Calculated properties

[r²SCAN] CdAl4O7 (C2/c): shear modulus μ = 49.8 GPa, Young's modulus of elasticity = 134 GPa, Poisson's ratio ν = 0.34, volumetric mass density = 3.78 g/cc, B = 140 GPa, universal anisotropy index A^U = 0.77